First-principles data

When triclinic Fe17O18 in P-1 is calculated with r2SCAN+U with independent particles and r2SCAN+U's gap, at long wavelengths, the IPA birefringence Δn(0) in the static limit is 0.136 and the static refractive index in the independent-particle approximation is 2.33.